[r2SCAN] Ba2MnRuO6 [#166]: volume of the unit cell (hexagonal axes, 60 atoms) = 820.2 Å³
[SevenNet-l3i5 (machine-learned potential)] PbSbO3 [#225]: conventional cell volume = 602.8 Å³, number of atoms in the cell = 40
[optB88-vdW] Heusler Rh2MnGe [#225]: unit cell volume = 222.9 Å³, number of atoms in the cell = 16
[MACE-MPA-0+D3(BJ) (machine-learned potential)] BiSb3Se3Te3 [#160]: conventional cell volume (hexagonal axes, Z = 3) = 880.6 Å³, volume per atom = 29.35 Å³
[MACE-MPA-0+D3(BJ) (machine-learned potential)] C14H24Si2 [#12]: volume of the conventional unit cell = 836.3 Å³, number of formula units Z = 2
[PBE] Ba2ZrTiO6 [P4/mmm]: unit-cell volume = 140.3 Å³, number of formula units Z = 1
[PBEsol] pyrochlore Cd2Ir2O7: volume of the unit cell (88 atoms) = 1029 Å³, volume per atom = 11.69 Å³
[BEEF-vdW] Tl2Ga2Se3Te [#160]: unit cell volume (hexagonal axes) = 785.9 Å³, number of formula units Z = 3
[HSE06] Ti2Al [P63/mmc]: unit-cell volume = 97.93 Å³, number of atoms in the cell = 6, volume per atom = 16.32 Å³
[PBE] WC-type MoN [P-6m2]: unit cell volume = 20.30 Å³, number of atoms in the cell = 2, volume per atom = 10.15 Å³
[rev-vdW-DF2] Pt2Se3 [#166]: unit cell volume (hexagonal axes) = 606.6 Å³, number of formula units Z = 6, volume per atom = 20.22 Å³
[PBEsol] Y2Zr2Zn3Cd [#107]: cell volume V = 327.9 Å³, number of formula units Z = 2